First-principles data

DFT (r2SCAN) run on Pd2CaB (P6222) finished: density ρ = 6.75 g/cm3, energy relative to the most stable decomposition products = 77 meV/atom, crystal binding energy relative to isolated atoms = 4.69 eV atom⁻¹, D(E_F) = 0.49 per eV per atom